[r2SCAN+U] MnMg6CaO8 (space group P4/mmm, no. 123): Mn 3d electron count per atom (filled states) = 5.2, occupied Mn 3d band center relative to the valence band maximum = -2.51 eV, O 2p electron count per atom (filled states) = 5.5, occupied O 2p band center relative to the valence band maximum = -3.45 eV
[r2SCAN+rVV10] RhBa6As2Cl3 (space group C2/m, no. 12): As 4p electron count per atom (filled states) = 5.0, occupied As 4p band center relative to the valence band maximum = -0.40 eV, Cl 3p electron count per atom (filled states) = 5.8, occupied Cl 3p band center relative to the valence band maximum = -4.59 eV
[DFT-r2SCAN] La2AgSn2 (space group C2/m): La 5d electron count per atom (filled states) = 2.1, La 5d-band center vs. E_F (occupied states) = -1.96 eV, La 4f electron count per atom (filled states) = 0.1, La 4f-band center vs. E_F (occupied states) = -1.47 eV, Ag 4d electron count per atom (filled states) = 9.7, Ag 4d-band center vs. E_F (occupied states) = -5.25 eV
[DFT-r2SCAN] Mg3K2SiP4 (space group C222, no. 21): K 3p electron count per atom (filled states) = 6.0, occupied K 3p band center relative to the valence band maximum = -14.30 eV, Si 3p electron count per atom (filled states) = 2.5, P 3p electron count per atom (filled states) = 4.5, occupied P 3p band center relative to the valence band maximum = -1.95 eV
[r2SCAN+rVV10] Cs3Ca2Br4Cl3 (space group Immm): Cs 5p electron count per atom (filled states) = 6.0, occupied Cs 5p band center relative to the valence band maximum = -6.28 eV, Br 4p electron count per atom (filled states) = 5.8, occupied Br 4p band center relative to the valence band maximum = -0.71 eV, Cl 3p electron count per atom (filled states) = 5.8, occupied Cl 3p band center relative to the valence band maximum = -1.38 eV
[DFT-r2SCAN] Bi5VTi10 (space group I422, no. 97): Bi 6p electron count per atom (filled states) = 3.8, Bi 6p-band center vs. E_F (occupied states) = -3.79 eV
[DFT-r2SCAN] AgZr2 (space group P4/nmm, no. 129): Zr 4d electron count per atom (filled states) = 3.1, Zr 4d-band center vs. E_F (occupied states) = -1.42 eV, Ag 4d electron count per atom (filled states) = 9.7, Ag 4d-band center vs. E_F (occupied states) = -5.42 eV
[DFT-r2SCAN] AlSnF5 (space group Immm): F 2p electron count per atom (filled states) = 5.7, occupied F 2p band center relative to the valence band maximum = -4.14 eV
[DFT-r2SCAN] Pt2TlSe3 (space group P-3m1, no. 164): Tl 6s electron count per atom (filled states) = 1.9, occupied Tl 6s band center relative to the valence band maximum = -5.12 eV, Tl 6p electron count per atom (filled states) = 1.1, Pt 5d electron count per atom (filled states) = 8.7, occupied Pt 5d band center relative to the valence band maximum = -3.30 eV, Se 4p electron count per atom (filled states) = 4.3
[r2SCAN+rVV10] C9H11N3O3S2 (space group P-1, no. 2): N 2p electron count per atom (filled states) = 3.6, occupied N 2p band center relative to the valence band maximum = -5.07 eV, S 3p electron count per atom (filled states) = 2.1, occupied S 3p band center relative to the valence band maximum = -5.90 eV
[r2SCAN+rVV10] V2NpRb3Se6 (space group C2/m, no. 12): Rb 4p electron count per atom (filled states) = 6.0, Rb 4p-band center vs. E_F (occupied states) = -11.70 eV, Np 6d electron count per atom (filled states) = 2.3, Np 5f electron count per atom (filled states) = 4.0, Np 5f-band center vs. E_F (occupied states) = -0.93 eV, V 3d electron count per atom (filled states) = 3.6
[DFT-r2SCAN] Co2HfThH6 (space group R-3m, no. 166): Th 6d electron count per atom (filled states) = 2.6, Th 6d-band center vs. E_F (occupied states) = -4.34 eV, Th 5f electron count per atom (filled states) = 0.6, Th 5f-band center vs. E_F (occupied states) = -2.71 eV, Hf 5d electron count per atom (filled states) = 3.1, Hf 5d-band center vs. E_F (occupied states) = -3.25 eV
[DFT-r2SCAN] PN2H (space group P212121, no. 19): P 3p electron count per atom (filled states) = 1.5, occupied P 3p band center relative to the valence band maximum = -6.84 eV, N 2p electron count per atom (filled states) = 4.4, occupied N 2p band center relative to the valence band maximum = -3.91 eV, H 1s electron count per atom (filled states) = 0.4, occupied H 1s band center relative to the valence band maximum = -7.29 eV
[DFT-r2SCAN] V4Zn (space group I4/mmm): V 3d electron count per atom (filled states) = 4.0, V 3d-band center vs. E_F (occupied states) = -1.55 eV, Zn 3d electron count per atom (filled states) = 9.9, Zn 3d-band center vs. E_F (occupied states) = -7.18 eV
[DFT-r2SCAN] AgPdSrGe2 (space group I-4m2, no. 119): Ge 4p electron count per atom (filled states) = 3.2, Ge 4p-band center vs. E_F (occupied states) = -2.81 eV
[DFT-r2SCAN] Ga2Ni4LaSr2 (space group C2/m, no. 12): La 5d electron count per atom (filled states) = 2.2, La 5d-band center vs. E_F (occupied states) = -2.37 eV, La 4f electron count per atom (filled states) = 0.2, La 4f-band center vs. E_F (occupied states) = -1.69 eV, Ni 3d electron count per atom (filled states) = 8.9, Ni 3d-band center vs. E_F (occupied states) = -1.73 eV